Calculated properties

Crystal  Space group  Functional  Volume of the unit cell (24 atoms) [Å³]
Ni8GeSi3  No. 44  r2SCAN+rVV10  259.2